| Formula | Symmetry | System | Method | Result |
|---|---|---|---|---|
| MgMnP2O7 | C2, #5 | temperature: 300 K | r2SCAN+U | isochoric heat capacity 2.46 MJ/(m³ K); heat capacity weighted anharmonic linewidth percent of frequency 6.4 |
| CoInF6 | P-1, #2 | temperature: 300 K | r2SCAN+U | isochoric heat capacity 2.68 MJ/(m³ K) |